Values from experiment

Q: What Sommerfeld coefficient has been measured for Sr0.97Sm0.03B6 (cubic hexaboride, from excess specific heat over SrB6 at very low temperature)?
A: 45 mJ/(mol K²).

Q: What Sommerfeld coefficient has been measured for CeAl2?
A: 135 mJ/(mol K²).

Q: What Sommerfeld coefficient has been measured for TaS2 (powder, 1T, quenched; linear fit, large low-T deviation, may include impurity contribution)?
A: 1.4 mJ/(mol K²).

Task: give the experimental result for TiGa3 (I4/mmm, tetragonal).
Answer: Sommerfeld coefficient 3.6 mJ/(mol K²)

Q: What Sommerfeld coefficient has been measured for LuAl3?
A: 4 mJ/(mol K²).

Task: give the experimental result for Ni (from fit over 0-20 K).
Answer: Sommerfeld coefficient 7.3 mJ/(mol K²)

Task: give the experimental result for Ta.
Answer: Sommerfeld coefficient 5.9 mJ/(mol K²)

Task: give the experimental result for Er.
Answer: Sommerfeld coefficient 8.7 mJ/(mol K²)

Task: give the experimental result for YbB12 (field-induced Kondo metal state at 55 T, interpolated in field, approximate; insulating at zero field).
Answer: Sommerfeld coefficient 63 mJ/(mol K²)

Task: give the experimental result for SmB62.
Answer: Sommerfeld coefficient 25 mJ/(mol K²)

Q: What Sommerfeld coefficient has been measured for VNi2Al (Fm-3m, Heusler)?
A: 14 mJ/(mol K²).

Q: What Sommerfeld coefficient has been measured for W0.90Re0.10 (Im-3m, A2 (bcc))?
A: 1.6 mJ/(mol K²).